{"compound": "VRu2Rh5", "space_group": "Fmm2", "method": "DFT-r2SCAN", "V-site Vzz [×10²¹ V/m²]": -2.78, "EFG asymmetry parameter η at the V site": 0.40, "V quadrupolar coupling magnitude [MHz]": 3.49, "V NQR frequency ν_NQR (highest line) [MHz]": 0.736, "Ru-site Vzz [×10²¹ V/m²]": -1.85, "EFG asymmetry parameter η at the Ru site": 0.00}
{"compound": "ZrTe4", "space_group": "P4/mcc", "method": "r2SCAN+rVV10", "Zr-site Vzz [×10²¹ V/m²]": 1.34, "EFG asymmetry parameter η at the Zr site": 0.00, "Zr quadrupolar coupling magnitude [MHz]": 5.70, "Zr NQR frequency ν_NQR (highest line) [MHz]": 1.71, "Te-site Vzz [×10²¹ V/m²]": 52.4, "EFG asymmetry parameter η at the Te site": 0.32}
{"compound": "CoHf3S6", "space_group": "R-3", "method": "DFT-r2SCAN", "Co-site Vzz [×10²¹ V/m²]": 1.36, "EFG asymmetry parameter η at the Co site": 0.00, "Co quadrupolar coupling magnitude [MHz]": 13.8, "Co NQR frequency ν_NQR (highest line) [MHz]": 2.95, "S-site Vzz [×10²¹ V/m²]": 2.90, "EFG asymmetry parameter η at the S site": 0.39}
{"compound": "C12H12BBrCdN8", "space_group": "P4/n", "method": "r2SCAN+rVV10", "Br-site Vzz [×10²¹ V/m²]": 17.2, "EFG asymmetry parameter η at the Br site": 0.00, "Br quadrupolar coupling magnitude [MHz]": 128, "Br NQR frequency ν_NQR (highest line) [MHz]": 64.1}
{"compound": "Sc2AgGe2", "space_group": "P4/mbm", "method": "DFT-r2SCAN", "Ge-site Vzz [×10²¹ V/m²]": -10.9, "EFG asymmetry parameter η at the Ge site": 0.18, "Ge quadrupolar coupling magnitude [MHz]": 51.4, "Ge NQR frequency ν_NQR (highest line) [MHz]": 8.55}
{"compound": "TaPd12Sn3", "space_group": "P4/mmm", "method": "DFT-r2SCAN", "Ta-site Vzz [×10²¹ V/m²]": 1.68, "EFG asymmetry parameter η at the Ta site": 0.00, "Ta quadrupolar coupling magnitude [MHz]": 129, "Ta NQR frequency ν_NQR (highest line) [MHz]": 27.6}
{"compound": "WRh2Zn2", "space_group": "Cmmm", "method": "DFT-r2SCAN", "W-site Vzz [×10²¹ V/m²]": 4.77, "EFG asymmetry parameter η at the W site": 0.36, "Rh-site Vzz [×10²¹ V/m²]": 3.76, "EFG asymmetry parameter η at the Rh site": 0.23, "Zn-site Vzz [×10²¹ V/m²]": -1.65, "EFG asymmetry parameter η at the Zn site": 0.06}
{"compound": "Ti3MoIr2", "space_group": "Cmmm", "method": "DFT-r2SCAN", "Mo-site Vzz [×10²¹ V/m²]": -10.1, "EFG asymmetry parameter η at the Mo site": 0.00, "Mo quadrupolar coupling magnitude [MHz]": 5.35, "Mo NQR frequency ν_NQR (highest line) [MHz]": 1.60}
{"compound": "C10H16Cu2I2NP", "space_group": "P-1", "method": "r2SCAN+rVV10", "N-site Vzz [×10²¹ V/m²]": -6.00, "EFG asymmetry parameter η at the N site": 0.04, "N quadrupolar coupling magnitude [MHz]": 2.96, "N NQR frequency ν_NQR (highest line) [MHz]": 2.25, "P-site Vzz [×10²¹ V/m²]": -8.74, "EFG asymmetry parameter η at the P site": 0.28}
{"compound": "Rb2SiTe2Se", "space_group": "C2/m", "method": "r2SCAN+rVV10", "Si-site Vzz [×10²¹ V/m²]": -2.72, "EFG asymmetry parameter η at the Si site": 0.66, "Se-site Vzz [×10²¹ V/m²]": -31.0, "EFG asymmetry parameter η at the Se site": 0.41}
{"compound": "NiRh2Se2", "space_group": "Ibam", "method": "DFT-r2SCAN", "Ni-site Vzz [×10²¹ V/m²]": -3.87, "EFG asymmetry parameter η at the Ni site": 0.73, "Ni quadrupolar coupling magnitude [MHz]": 15.2, "Ni NQR frequency ν_NQR (highest line) [MHz]": 8.23, "Rh-site Vzz [×10²¹ V/m²]": 3.63, "EFG asymmetry parameter η at the Rh site": 0.73}
{"compound": "Sr2TaNbO6", "space_group": "Fm-3m", "method": "DFT-r2SCAN", "Sr-site Vzz [×10²¹ V/m²]": 0.00, "Ta-site Vzz [×10²¹ V/m²]": 0.00, "Nb-site Vzz [×10²¹ V/m²]": 0.00, "O-site Vzz [×10²¹ V/m²]": -0.16, "EFG asymmetry parameter η at the O site": 0.00, "O quadrupolar coupling magnitude [MHz]": 0.102}